DFT results

* neptunium in No. 129, +2.4% equibiaxial strain in (001): DFT-PBEsol (remark: without LO-TO splitting) highest optical phonon frequency at Γ 132 cm^-1
* strontium hexafluorozirconate in No. 166: DFT-r2SCAN E above hull 93 meV atom⁻¹, cohesive energy 5.67 eV/atom, D_calc 4.29 g/cm³
* Li₄Mo₅O₁₇ in No. 2: DFT-HSE06 theoretical minimum direct energy gap 4.51 eV, theoretical band-gap energy (incl. SOC) 4.50 eV
* K2MgHf2Te6 in C2/m: r²SCAN+rVV10 per-atom electron population of the occupied K(3p) states 6.0, potassium 3p band centre (filled states only, valence band top at zero) -14.43 eV, per-atom electron population of the occupied Hf(5d) states 2.7, per-atom electron population of the occupied Te(5s) states 1.8, tellurium 5s band centre (filled states only, valence band top at zero) -10.78 eV, per-atom electron population of the occupied Te(5p) states 4.8
* BiSnIrO₆ in No. 163: DFT-r2SCAN (remark: has imaginary modes) most negative phonon frequency -120 cm^-1
* TiIrSn in No. 216: DFT-r2SCAN stiffness matrix element C11 221 GPa, stiffness matrix element C12 126 GPa, stiffness matrix element C44 39.1 GPa
* Zr₃Ru₃SiP₂(20-21) slab in No. 189: DFT-r2SCAN specific surface energy 2.03 J m-2
* film of cubic AlSb(110) on cubic LaAlO₃(110): r²SCAN+rVV10 work of separation W_sep 0.83 J m-2, smallest cross-interface atomic separation 1.75 Å, interface dipole potential step ΔV 0.88 eV
* InSiTe₃ in No. 162, conduction electrons: HSE06 + SOC Seebeck coefficient S at T = 900 K and doping concentration 1e+18 cm⁻³ -437 uV/K, Seebeck coefficient S at T = 900 K and doping concentration 1e+19 cm⁻³ -420 uV/K, Seebeck coefficient S at T = 900 K and doping concentration 1e+20 cm⁻³ -233 uV/K, Seebeck coefficient S at T = 900 K and doping concentration 1e+21 cm⁻³ -84 uV/K
* C₁₈H₁₄CuN₈O₈S₂ in No. 2: r²SCAN+rVV10 ⟨q_Bader⟩(Cu) 1.21 e, ⟨q_Bader⟩(C) 0.78 e, ⟨q_Bader⟩(O) -1.24 e, ⟨q_Bader⟩(N) -1.31 e, ⟨q_Bader⟩(H) 0.31 e, ⟨q_Bader⟩(S) 0.38 e
* C₁₀H₁₆N₂Se₂ in No. 2, pressure: 1 GPa: DD-RSH-CAM theoretical minimum direct band gap 4.737 eV
* bilayer with MgAl₂Se₄ on top of HfSSe: r²SCAN+rVV10 with HSE06 band edges (remark: unreliable, as it has next to no gap; this method failed a lab check: barrier for holes) hole barrier from HfSSe into MgAl₂Se₄ -0.822 eV
* Nb₁₂InSb₃ in No. 47, neutral C at an interstitial site (Cᵢ), 32-atom simulation cell: DFT (LDA) (remark: doubtful: the average over energy may be far from the value at the Fermi level itself, and can even change the other way) N(E) within ~0.4 eV of E_F 0.742 states/eV per atom
* Ag₃AsSe₄ in No. 31: r²SCAN and r²SCAN+rVV10 ε_∞ 10.6, vibrational part of the static dielectric constant 2.51, refr. index 3.26, birefringence 0.151, sub-gap reflectivity R 0.281, α_e 35.8 Å³ per formula unit
* AgScS₂ in No. 166: DFT-r2SCAN hole eff. mass (ab plane) 0.54 m0, m_h* (∥ c) 0.72 m0
* Ti₃C₂ in No. 12: DFT-r2SCAN per-atom electron population of the occupied Ti(3d) states 2.8, DOS-weighted average of E − E_F over occupied Ti 3d states -2.38 eV, per-atom electron population of the occupied C(2p) states 3.4, DOS-weighted average of E − E_F over occupied C 2p states -3.31 eV
* Cu₇ZnTa₇TcN₁₆ in No. 12: DFT-r2SCAN volume 12.4 Å3/atom
* Ra2ErPaO6 in C2/m: DFT-HSE06 (remark: 4f levels left out) theoretical band gap E_g 5.44 eV
* Nb₂Zn in No. 136: DFT-r2SCAN avg. Bader vol. (Nb) 17.1 Å3, avg. Bader vol. (Zn) 15.4 Å3
* Li₄TaNb₃O₁₂ in No. 146, Tm-on-Li substitution (Tm_Li), Wyckoff 3a (0, 0, 0.5), at the chemical potential limit that most favors the defect: r²SCAN with HSE06 band edges (remark: further charges may be stable) formation energy at the VBM for charge state +2 -6.50 eV
* Zr2AlC MAX phase in P63/mmc: DFT-r2SCAN formation energy per atom -0.78 eV/atom
* Hf2Sn in I4/mmm, on the lattice of Ti2Sn: MACE-MPA-0 (machine-learned potential) lowest q = 0 optical phonon frequency ν_opt (minus sign if imaginary) 149.7 cm^-1
* C₂H₇CeO₈S in No. 2: r²SCAN+rVV10 cohesive energy 4.71 eV/atom, D_calc 3.03 g/cm³
* Sc₂Zn₁₆Si in No. 160: DFT-r2SCAN unscreened intraband plasma energy 4.04 eV, lowest principal unscreened plasma frequency 3.78 eV, ħω of the lowest plasmon 13.13 eV, α_s (opaque sample) 36 %, luminous transmittance T_lum for a 10 nm thin film 13 %, hyperbolic bandwidth 0.00 eV